Simulation summary

Q: What does r2SCAN give for Ni2AlP in P21/c?
A: The total magnetic moment is 0.00 μB/formula unit.